Q: What does r2SCAN give for SrNi₄Si₆ (I4̄2m)?
A: The energy above the ground-state hull is 173 meV/atom, the cohesive energy of the solid is 4.71 eV/atom, the electronic DOS g(E_F) is 0.34 per eV per atom, the band value of the electronic specific heat coefficient is 8.9 mJ/(mol K²) and the calculated density is 5.11 g cm⁻³.